Computed values

Calculations on tetragonal LaPdBi2 (P4/nmm) with r2SCAN+rVV10 yield a spectral position of the reflectivity minimum of 650 nm and a R at the reflectance dip of 45 %.

Calculations on hexagonal In6GaBi4 (P-6m2) with r2SCAN+rVV10 yield a spectral position of the reflectivity minimum of 580 nm and a R at the reflectance dip of 72 %.

With r²SCAN, we obtain for hexagonal Mg2Ni7Al12 (P-6) a spectral position of the reflectivity minimum of 520 nm and a R at the reflectance dip of 51 %.

Calculations on cubic HfRhCu4 (F-43m) with r²SCAN yield a spectral position of the reflectivity minimum of 410 nm and a R at the reflectance dip of 48 %.

Calculations on tetragonal Sr2Rh3AuBi4 (P-4m2) with r2SCAN+rVV10 yield a spectral position of the reflectivity minimum of 440 nm and a R at the reflectance dip of 30 %.

Calculations on cubic Ti6Zn2CN (Fm-3m) with r²SCAN yield a spectral position of the reflectivity minimum of 390 nm and a R at the reflectance dip of 46 %.

With r²SCAN, we obtain for Cu6Zn8Si (R-3) a spectral position of the reflectivity minimum of 430 nm and a R at the reflectance dip of 55 %.

With r²SCAN, we obtain for tetragonal Mg2Pd5InSi2 (P4/mbm) a spectral position of the reflectivity minimum of 610 nm and a R at the reflectance dip of 51 %.